Sc2HfIr intermetallic [Cmcm], He interstitial defect; r2SCAN (remark: in a cell of 16 atoms); binding energy of an extra helium atom to the host lattice -1.88 eV; relaxation volume Ω_rel of an interstitial helium atom 7.1 Å3
Rh3GaTe [P4/nmm], interstitial He; r2SCAN (remark: in a cell of 20 atoms); binding energy of an extra helium atom to the host lattice -1.16 eV; relaxation volume Ω_rel of an interstitial helium atom 3.5 Å3
calcium tantalum carbide (Ca2Ta4C5) [P-3m1], He interstitial defect; r2SCAN; binding energy of an extra helium atom to the host lattice -1.26 eV; relaxation volume Ω_rel of an interstitial helium atom 4.8 Å3; M_tot(host cell + one He atom) − M_tot(host cell) 0.00 μ_B